Simulation summary

## Ru3Pt2PdNi6 (Pmm2, #25)
HSE06 results
remark: doubtful: it includes the strain energy of another functional's geometry
enthalpy of formation: 0.29 eV atom⁻¹

## CsAg3VS4 (P-43m, #215)
r2SCAN+rVV10 results
enthalpy of formation: -0.63 eV atom⁻¹